First-principles data

SG4 gives Ti$_{6}$Sn$_{2}$O (titanium tin oxide) (space group Fm-3m) a conventional cell volume of 564.0 Å³ and a number of formula units Z of 4.
PET-OMat-S (machine-learned potential) predicts that YSc$_{2}$AlN$_{4}$ (yttrium scandium aluminum nitride) (space group Pmm2) has a volume of the conventional unit cell (Z = 1) of 94.06 Å³.
r2SCAN gives intermetallic PdAu (space group R-3m) a unit cell volume (hexagonal axes) of 97.19 Å³, a number of formula units Z of 3 and a volume per atom of 16.20 Å³.
SevenNet-0 (machine-learned potential) predicts that HfSiO$_{4}$ (space group P-42$_{1}$m) has a cell volume V of 123.9 Å³ and a number of formula units Z of 2.
r2SCAN gives intermetallic HfGa$_{5}$ (space group Cmmm) a unit cell volume (12 atoms) of 205.4 Å³ and a volume per atom of 17.11 Å³.
PET-OMAD-S+D3(BJ) (machine-learned potential) gives KBiSSe (space group P2/m) a unit cell volume of 215.0 Å³ and a number of atoms in the cell of 8.
r2SCAN predicts that intermetallic Mg$_{2}$IrSn$_{2}$ (space group I4$_{1}$/amd) has a unit cell volume of 417.2 Å³ and a number of atoms in the cell of 20.
MACE-MPA-0+D3(BJ) (machine-learned potential) gives high quartz (SiO$_{2}$) a unit cell volume of 124.3 Å³ and a number of formula units Z of 3.
HSE06 gives SrPbTi$_{2}$O$_{6}$ (strontium lead titanium oxide) (space group P4mm) a conventional cell volume (Z = 1) of 123.3 Å³.
PET-OMAD-S (machine-learned potential) predicts that PbCd$_{5}$S$_{6}$ (lead cadmium sulfide) (space group R3) has a volume of the unit cell (hexagonal axes, 36 atoms) of 939.7 Å³.
PBEsol predicts that intermetallic SrAu$_{2}$MgSn (space group I-4m2) has a cell volume of 236.5 Å³, a number of formula units Z of 2 and a volume per atom of 23.65 Å³.
PBEsol gives Bi$_{2}$O$_{2}$S (space group P-3m1) a unit cell volume (Z = 1) of 90.98 Å³ and a volume per atom of 18.20 Å³.